Computed values

Sc3Zr3MnAs2 (space group P-62m, hexagonal)
functional: r2SCAN
imaginary part of the interband dielectric function at 0.5 eV: 46
imaginary part of the interband dielectric function at 0.75 eV: 49
imaginary part of the interband dielectric function at 1 eV: 39
imaginary part of the interband dielectric function at 1.25 eV: 28
imaginary part of the interband dielectric function at 1.5 eV: 24
imaginary part of the interband dielectric function at 2 eV: 18

LaMgRhIn3 (space group Pmma, orthorhombic)
functional: r2SCAN
ħω_p (intraband, unscreened): 3.53 eV
smallest principal Drude plasma energy ħω_p: 3.44 eV
lowest plasmon excitation energy: 12.33 eV
quasi-static Q_LSPR (−ε1/ε2) at 633 nm: 0.06
solar absorptance at zero transmittance: 43 %
daylight transmission at 10 nm thickness: 20 %

GaGeS (space group R-3m), at 300 K
functional: r²SCAN+rVV10
third-order force as a percentage of the second-order force for classical thermal displacements: 16
Γ_4ph as a percentage of Γ_total for heat-carrying phonons: 10
percent of lattice heat conduction due to interband phonon tunneling: 0.00

amorphous In-Ga-Si-O (cation ratio In:Ga:Si = 71:19:10)
functional: r²SCAN+rVV10
remark: a learned potential made the glass
harmonic lattice specific heat CV at 100 K: 0.176 J/g·K
harmonic lattice specific heat CV at 150 K: 0.255 J/g·K
harmonic lattice specific heat CV at 200 K: 0.316 J/g·K
harmonic lattice specific heat CV at 250 K: 0.362 J/g·K
harmonic lattice specific heat CV at 300 K: 0.396 J/g·K
harmonic lattice specific heat CV at 400 K: 0.440 J/g·K

copper manganese arsenide (space group Pnma, orthorhombic), (100) slab, terminated by Mn over Cu
functional: r2SCAN
surface energy γ: 0.88 J/m2

RaSrMgP2 (space group Cmc21, orthorhombic)
functional: r²SCAN+rVV10
energy above the hull (EAH): 0.0 meV atom⁻¹
crystal binding energy relative to isolated atoms: 3.69 eV per atom
ρ_calc: 4.55 g/cm^3
formation energy E_f calculated with spin–orbit coupling (SOC): -1.189 eV per atom

Ni3Cu3Ga2 (space group Pmmm)
functional: r2SCAN
rigidity modulus: 74.9 GPa
Young's modulus: 197 GPa
negative ratio of transverse to axial strain: 0.32
ρ_calc: 9.13 g/cm^3
B: 179 GPa
universal anisotropy index A^U: 0.90

KGaH3BP2O10 (space group C2/c, monoclinic)
functional: r2SCAN
rigidity modulus: 44.1 GPa
Young's modulus: 109 GPa
negative ratio of transverse to axial strain: 0.23
ρ_calc: 3.10 g/cm^3
B: 65.0 GPa
universal anisotropy index A^U: 0.43

Sr2Pd6InSb (space group C2/m)
functional: r2SCAN
enthalpy of formation: -0.60 eV per atom

TlPb4Sb3O13 (space group R3m, rhombohedral)
functional: r2SCAN
principal component of the electric field gradient at the thallium site: 8.58 ×10²¹ V/m²
quadrupole asymmetry parameter for thallium: 0.00
principal component of the electric field gradient at the antimony site: -11.8 ×10²¹ V/m²
quadrupole asymmetry parameter for antimony: 0.03
Sb quadrupolar coupling constant CQ (absolute value): 154 MHz
highest nuclear quadrupole resonance frequency of antimony: 46.3 MHz

Ti2Pd8P (space group Immm, orthorhombic)
functional: r2SCAN
L* (CIELAB colour): 81
CIELAB a*: -1
b*: 2
C*: 2

potassium yttrium polyphosphate (space group C2/c, monoclinic), T = 600 K
functional: r2SCAN
50% thermal conductivity accumulation frequency at 100 nm grain size: 80 cm⁻¹
90% thermal conductivity accumulation frequency at 100 nm grain size: 793 cm⁻¹

Nb5Cu4Si4 (space group I4/m, tetragonal)
functional: r2SCAN
dNN(Cu–Si): 2.32 Å
dNN(Nb–Si): 2.60 Å

MnNiGe4 (space group P4/mmm)
functional: PBEsol
enthalpy of formation: -0.11 eV per atom

PdCrO2 delafossite
functional: vdW-DF3-opt2
V/N: 11.0 Å³/atom

ScZr2Al6 (space group P6/mmm, hexagonal)
functional: PBEsol
remark: without LO-TO splitting
maximum zone-center phonon frequency (no LO-TO splitting): 425 cm⁻¹